B19 IrW(110) surface in Pmma, film 5.9 angstroms in thickness by r²SCAN → theoretical bandgap energy 0.00 eV
BiZn₃Sr₃Na₃As₂ in Imm2 by r²SCAN → mean interatomic distance between arsenic and its 8 nearest neighbouring atoms 3.197 Å
Y₂Ba₂O₅ in C2/m, native O interstitial (Oᵢ) by HSE06 (remark: further charges may be stable) → transition level (0/2−) above Ev 1.96 eV, transition level (0/2−) below Ec 2.39 eV
Pd₂LaSrAs₂ in P3̄m1 by r²SCAN → absorption cross section per unit volume of a small sphere in water from 400 to 700 nm 17 μm²/μm³, absorption cross section per unit volume of a small sphere in water from 700 to 1350 nm 8.0 μm²/μm³
Mg₅Te₄Se in P3m1 by r2SCAN+rVV10 → CBM effective mass 0.38 m_0
TaTlS₃ in Pnma, Tl-site vacancy (VTl) by r2SCAN with HSE06 band edges (remark: further charges may be stable) → acceptor level (0/−) above Ev 0.01 eV, acceptor level (0/−) below Ec 1.08 eV
Pt₂LaB in P6₂22 by PBEsol + spin-orbit coupling → Eliashberg coupling constant λ 0.34, relative contribution of the three lowest phonon branches to λ 22 %, Tc 0.00 K, superconducting critical temperature Tc (anisotropic calculation) 0.00 K, renormalized Sommerfeld coefficient γ0(1 + λep) 3.9 mJ/(K² mol of formula units), density of states at the Fermi level for both spins 0.31 per eV per atom
NpPt5Si in P4/mmm by r²SCAN → NN Pt–Si separation 2.48 Å, NN Np–Pt separation 2.87 Å
Si/a-Ta₀.₆P₀.₄O₂.₅ interface by r2SCAN with hybrid band edges (remark: a learned potential made the glass; this method failed its lab check) → ΔEc (Ta₀.₆P₀.₄O₂.₅ relative to Si) 1.195 eV, ΔEv (barrier for holes) 3.993 eV
Sc₃GeTe₂(001) surface in Fddd, film 12.0 angstroms in thickness by PBEsol → E_vac − EF 3.80 eV
NpIn₂RbI₆ in R3 by r2SCAN+U → E_form -1.12 eV/atom
Ti₄Zr₄Pb₇RaO₂₄ in Fmm2 by r2SCANh → magnetic moment per atom 0.00 μ_B/atom